Calculated properties

## PbO2 (space group Pnma), interstitial H
r²SCAN results
H–host binding energy for a single guest atom: 2.03 eV
ΔV_rel(H_i): 7.4 Å3
difference in total cell magnetic moment (with minus without one interstitial H atom): 0.00 Bohr magnetons